First-principles data

| formula | symmetry | case | method | remark | result |
|---|---|---|---|---|---|
| Au2(Se2O5)(SeO3)2 | C2/c | N on O's site, site 8f at 0.1 0.01 0.5 | r2SCAN with HSE06 band edges | - | transition level above valence band (+3/+2) 0.55 eV; transition level below conduction band (+3/+2) 2.43 eV; transition level above valence band (+2/0) 0.83 eV; transition level below conduction band (+2/0) 2.15 eV; transition level above valence band (0/-1) 2.28 eV; transition level below conduction band (0/-1) 0.70 eV |
| Pb3TaTi2O9 | P-3m1 | - | MS-B86bl | - | density of states within about 0.4 eV of the Fermi level 0.258 states/eV per atom |
| SrPt2B | P3212 | C substituting for B, 1 in 9 | PBEsol | - | density of states within about 0.4 eV of the Fermi level 0.348 states/eV per atom |
| HfCo2Ir | P4/mmm | - | r2SCAN | - | electrons per atom (filled shells, Hf 5d) 3.2; band centre from the Fermi level (filled shells, Hf 5d) -3.23 eV; electrons per atom (filled shells, Co 3d) 7.8; band centre from the Fermi level (filled shells, Co 3d) -2.09 eV; electrons per atom (filled shells, Ir 5d) 8.1; band centre from the Fermi level (filled shells, Ir 5d) -3.08 eV |
| calcite-type InBO3 | - | - | r2SCAN+rVV10 | - | shear modulus 78 GPa; Young's modulus 205 GPa |
| amorphous Ta91Hf9 oxide | - | - | r2SCAN+rVV10 | a learned potential made the glass | harmonic heat capacity (100 K) 0.126 J/(g K); harmonic heat capacity (150 K) 0.184 J/(g K); harmonic heat capacity (200 K) 0.229 J/(g K); harmonic heat capacity (250 K) 0.263 J/(g K); harmonic heat capacity (300 K) 0.289 J/(g K); harmonic heat capacity (400 K) 0.324 J/(g K) |
| BaAg2SnSe3S | P1 | - | r2SCAN+rVV10 | - | volume 27.0 Å³ per atom |
| MgTiCu2Ga2 | P-3m1 | - | BEEF-vdW | - | density of states within about 0.2 eV of the Fermi level 0.360 states/eV per atom |
| Mg0.5625Hg0.4375Se–Mg0.375Hg0.625Se heterointerface, coherently strained to (001)-oriented InP | - | - | HSE06+SOC | - | electron barrier from the first layer into the second -0.393 eV; hole barrier from the first layer into the second -0.248 eV; calculated first layer's gap 1.535 eV; calculated second layer's gap 0.893 eV |
| orthorhombic KNbO3 | - | applied [001]–[100] shear of +2.25% | PET-MAD-S 1.6 (machine-learned potential) | - | energy relative to the unstrained cell 1.226 meV/atom; shear stress 1.572 GPa |
| Co7Pt | Fmm2 | - | r2SCAN | - | volume 11.4 Å³ per atom |
| SrCa3Pb2Sn2Po6Te2 | Fmmm | - | r2SCAN | - | shear modulus 22 GPa; Young's modulus 56 GPa |
| C16H10O4 | P21/c | - | r2SCAN+rVV10 shifted to the HSE06 gap | - | calculated onset above band gap 0.01 eV; onset of direct absorption at 10 per μm 2.61 eV; direct absorption at 589 nm 0.00 per μm |
| KCrN2 | R32 | - | r2SCAN | - | density 3.22 g/cm³; energy above competing phases 9 meV/atom; states at Fermi level 0.34 per eV per atom |
| Ba2Rh3InSn4 | P-4m2 | - | r2SCAN | - | states at Fermi level with spin-orbit coupling 0.69 per eV per atom |
| CuGa0.5In0.5Se2 | I-42d | chemically disordered alloy | r2SCAN | - | energy of formation -0.56 eV per atom |